r2SCAN meta-GGA gives CaCuNiTe₃ in P1 a unit cell volume (Z = 12) of 1763 Å³ and a volume per atom of 24.49 Å³.